HSE06 gives a vacant sodium site (Va_Na) in NaZnPO4 in P21/c (remark: further charges may be stable) a transition level above valence band (0/-1) of 0.67 eV and a transition level below conduction band (0/-1) of 5.20 eV.
r2SCAN with HSE06 band edges predicts that lead substituting for bismuth (Pb_Bi) in BaBi2B4O10 in P21/c (site 4e at 0.27 0.65 0.63) has a transition level above valence band (0/-1) of 1.50 eV and a transition level below conduction band (0/-1) of 3.20 eV.
HSE06 gives the nitrogen–zinc complex (N_O–Zn_Ga) in monoclinic Ga2O3 (remark: N_O–Zn_Ga(+1) is lower with its parts further apart; N_O–Zn_Ga(+1) has rearranged away from the named sites; the host may rearrange around N_O–Zn_Ga(+1)) a transition level above valence band (+2/+1) of 1.44 eV, a transition level below conduction band (+2/+1) of 2.75 eV, a transition level above valence band (+1/0) of 1.74 eV and a transition level below conduction band (+1/0) of 2.44 eV.
HSE06 predicts that magnesium substituting for aluminum (Mg_Al) in ordered Ga0.875Al0.125As in F-43m has a transition level above valence band (0/-1) of 0.04 eV and a transition level below conduction band (0/-1) of 1.43 eV.
r2SCAN gives oxygen substituting for nitrogen (O_N) in beta-Si3N4 (remark: the host may rearrange around O_N(-1)) a transition level above valence band (+1/-1) of 3.32 eV.
r2SCAN with HSE06 band edges gives nitrogen substituting for oxygen (N_O) in andalusite (Al2SiO5) (site 4g at 0.42 0.64 0) (remark: further charges may be stable) a transition level above valence band (+2/0) of 0.99 eV, a transition level below conduction band (+2/0) of 5.84 eV, a transition level above valence band (0/-1) of 2.81 eV and a transition level below conduction band (0/-1) of 4.02 eV.
HSE06 predicts that beryllium substituting for aluminum (Be_Al) in AlPS4 in P-42c (remark: further charges may be stable) has a transition level above valence band (0/-1) of 0.68 eV and a transition level below conduction band (0/-1) of 3.05 eV.
r2SCAN with HSE06 band edges gives zirconium substituting for scandium (Zr_Sc) in SrCuScSe3 in P21/m a transition level above valence band (+1/0) of 1.10 eV and a transition level below conduction band (+1/0) of 0.20 eV.
r2SCAN+rVV10 with HSE06 band edges predicts that C vacancy in C4H4CaO6 in C2/c (site 8f at 0.17 0.19 0.78) (remark: further charges may be stable) has a transition level above valence band (+2/0) of 1.44 eV and a transition level below conduction band (+2/0) of 4.87 eV.
DD-RSH-CAM predicts that S vacancy in Cu2Al2SeS3 in C2 (site 4c at 0.25 0.27 0.74) (remark: further charges may be stable) has a transition level above valence band (+2/0) of 0.95 eV, a transition level below conduction band (+2/0) of 2.66 eV, a transition level above valence band (0/-1) of 2.54 eV, a transition level below conduction band (0/-1) of 1.06 eV, a transition level above valence band (-1/-2) of 3.53 eV and a transition level below conduction band (-1/-2) of 0.07 eV.
DD-RSH-CAM gives cobalt substituting for lithium (Co_Li) in Li5TaO5 in C2/m (site 4i at 0.29 0 0.15) (remark: further charges may be stable) a transition level above valence band (+4/+2) of 0.30 eV, a transition level below conduction band (+4/+2) of 7.00 eV, a transition level above valence band (+2/+1) of 2.65 eV, a transition level below conduction band (+2/+1) of 4.65 eV, a transition level above valence band (+1/-1) of 6.40 eV and a transition level below conduction band (+1/-1) of 0.90 eV.
r2SCAN with HSE06 band edges gives silicon substituting for boron (Si_B) in BaAl(BO3)F2 in P-62c a transition level above valence band (+1/-1) of 6.13 eV, a transition level below conduction band (+1/-1) of 2.18 eV, a transition level above valence band (-1/-2) of 7.86 eV, a transition level below conduction band (-1/-2) of 0.44 eV, a transition level above valence band (-2/-3) of 7.89 eV and a transition level below conduction band (-2/-3) of 0.41 eV.
PBE0 predicts that the aluminum–chlorine complex (Al_Zr–Cl_O) in monoclinic ZrO2 has a transition level above valence band (0/-1) of 5.48 eV.
HSE06 predicts that Mg on Ac's site in Ac3Si2S8I in C2/c (site 8f at 0.2 0.38 0.68) has a transition level above valence band (+1/-1) of 1.09 eV and a transition level below conduction band (+1/-1) of 2.91 eV.
r2SCAN with HSE06 band edges gives tin substituting for antimony (Sn_Sb) in IrSb2 in P21/c (site 4e at 0.35 0.13 0.62) a transition level above valence band (0/-1) of 0.01 eV and a transition level below conduction band (0/-1) of 0.76 eV.
r2SCAN+rVV10 with HSE06 band edges gives Zr vacancy in CsKZrS3 in C2/c (remark: further charges may be stable) a transition level above valence band (+2/0) of 1.09 eV, a transition level below conduction band (+2/0) of 1.91 eV, a transition level above valence band (0/-2) of 1.97 eV, a transition level below conduction band (0/-2) of 1.03 eV, a transition level above valence band (-2/-4) of 2.85 eV and a transition level below conduction band (-2/-4) of 0.15 eV.
r2SCAN with HSE06 band edges gives a native oxygen interstitial (O_i) in Li2HfO3 in C2/c a transition level above valence band (+2/+1) of 0.33 eV, a transition level below conduction band (+2/+1) of 5.69 eV, a transition level above valence band (+1/0) of 0.72 eV, a transition level below conduction band (+1/0) of 5.30 eV, a transition level above valence band (-1/-2) of 3.47 eV and a transition level below conduction band (-1/-2) of 2.55 eV.
HSE06 gives a vacant oxygen site (Va_O) in SrAs2O6 in P-31m a transition level above valence band (+2/+1) of 3.23 eV, a transition level below conduction band (+2/+1) of 2.36 eV, a transition level above valence band (+1/0) of 3.25 eV, a transition level below conduction band (+1/0) of 2.34 eV, a transition level above valence band (0/-1) of 4.51 eV and a transition level below conduction band (0/-1) of 1.08 eV.
r2SCAN with HSE06 band edges predicts that tantalum substituting for hafnium (Ta_Hf) in rutile HfO2 has a transition level above valence band (+1/0) of 4.39 eV, a transition level below conduction band (+1/0) of 1.24 eV, a transition level above valence band (0/-1) of 5.01 eV, a transition level below conduction band (0/-1) of 0.62 eV, a transition level above valence band (-1/-2) of 5.10 eV and a transition level below conduction band (-1/-2) of 0.54 eV.
r2SCAN predicts that cobalt at an interstitial site (Co_i) in amorphous silicon-nitrogen-oxygen (36.4 at.% Si, 18.2 at.% N and 45.5 at.% O) (mean over sites) (remark: the same calculation in HSE06 failed its lab check in oxides; a learned potential made the glass) has a transition level above valence band (+2/+1) of 0.22 eV and a transition level above valence band (+1/0) of 2.10 eV.
DD-RSH-CAM gives nitrogen substituting for oxygen (N_O) in TbBi2O4Br in P4/mmm (remark: 4f levels left out) a transition level above valence band (+3/+2) of 1.49 eV and a transition level below conduction band (+3/+2) of 1.35 eV.
r2SCAN gives the magnesium–vacancy complex (Mg_Cu–Va_O) in cuprite Cu2O (remark: Mg_Cu–v_O(+1) has rearranged away from the named sites; Mg_Cu–v_O(0) has rearranged away from the named sites) a transition level above valence band (+1/0) of 0.63 eV.
r2SCAN with HSE06 band edges predicts that chlorine substituting for oxygen (Cl_O) in Zr3GeO8 in I-42m (site 8i at 0.21 0.21 0.41) (remark: further charges may be stable) has a transition level above valence band (+1/0) of 4.95 eV and a transition level below conduction band (+1/0) of 0.78 eV.
HSE06 predicts that magnesium substituting for copper (Mg_Cu) in BiCu3S3 in P212121 (site 4a at 0.06 0.17 0.6) has a transition level above valence band (+1/-1) of 1.47 eV and a transition level below conduction band (+1/-1) of 0.23 eV.